Calculated properties

Within LDA, InAlB2P4 (space group Pmm2) is found to have a unit cell volume (8 atoms) of 129.9 Å³.

Ge5Si3 (space group Cm) was studied in PBEsol, where its volume of the unit cell equals 348.5 Å³ and its number of atoms in the cell equals 16.

BaSrZrO4 (space group C2/m) was studied in r²SCAN, where its conventional cell volume (Z = 8) equals 909.4 Å³.

MnP-type PdGe was studied in r²SCAN, where its unit cell volume equals 129.2 Å³ and its number of formula units Z equals 4.

Within PBEsol, TiSiO4 (space group P2/c) is found to have a cell volume V of 119.0 Å³ and a number of formula units Z of 2.

Within PBEsol+D3(BJ), Be₄SbAsN₆ (space group No. 8) is found to have a cell volume (Z = 2) of 215.8 Å³.

Pb₂S₃ (space group No. 166) was studied in SCAN+rVV10, where its cell volume (hexagonal axes) equals 365.3 Å³ and its number of atoms in the cell equals 15.

Mg₆BiSb₃ (space group No. 156) was studied in r2SCAN+rVV10, where its volume of the conventional unit cell equals 263.2 Å³ and its number of formula units Z equals 1.

Within rMS-RPBEl, CrNi₅ (space group No. 216) (remark: not the ground state) is found to have a volume of the unit cell of 279.2 Å³ and a number of formula units Z of 4.

Within PBE, NbW₃AlN₅ (space group No. 156) is found to have a unit cell volume (Z = 1) of 102.1 Å³.

TiV₂O₇ (space group No. 205) was studied in r²SCAN, where its cell volume (40 atoms) equals 628.4 Å³ and its volume per atom equals 15.71 Å³.

B2 ScAl (space group Pm-3m) was studied in r²SCAN, where its cell volume (Z = 1) equals 38.26 Å³ and its volume per atom equals 19.13 Å³.

Within HSE06+D3(BJ), C₁₆H₁₅ (space group No. 2) (remark: doubtful: the cell isn't fully relaxed) is found to have a cell volume V (Z = 2) of 532.6 Å³.

YLiSTe (space group No. 166) was studied in BEEF-vdW, where its volume of the conventional unit cell (hexagonal axes, 24 atoms) equals 609.3 Å³.

Within optPBE-vdW, SiSn (space group No. 166) is found to have a unit-cell volume (hexagonal axes) of 338.1 Å³ and a number of formula units Z of 6.

Within r2SCAN+rVV10, Al₃SbO₆ (space group No. 147) is found to have a conventional cell volume of 222.4 Å³, a number of atoms in the cell of 20 and a volume per atom of 11.12 Å³.

Sr2NiO4 (space group I4/mmm) was studied in PET-OMat-S (machine-learned potential), where its unit cell volume (14 atoms) equals 188.4 Å³.

Within PBE, CsSbS₂ (space group No. 14) is found to have a unit cell volume (16 atoms) of 557.0 Å³.

Ni2SbTe2 (space group Amm2) was studied in r²SCAN, where its unit cell volume equals 1700 Å³, its number of formula units Z equals 16 and its volume per atom equals 21.25 Å³.

HfV₃Si₄Ge₄ (space group No. 21) was studied in PBEsol, where its unit cell volume equals 340.1 Å³ and its number of atoms in the cell equals 24.

Within HSE06, Zn₃InGaO₆ (space group No. 160) is found to have a volume of the conventional unit cell (hexagonal axes) of 389.1 Å³ and a number of atoms in the cell of 33.

Within r²SCAN, CsRbNpO₄ (space group No. 107) is found to have a volume of the conventional unit cell of 275.4 Å³, a number of formula units Z of 2 and a volume per atom of 19.67 Å³.

Y₃AlO (space group No. 221) was studied in PBEsol, where its conventional cell volume equals 102.1 Å³ and its number of formula units Z equals 1.

Within r2SCAN+rVV10, ordered Hg₀.₇₅Zn₀.₂₅Te (space group No. 121) is found to have a cell volume of 526.6 Å³ and a number of atoms in the cell of 16.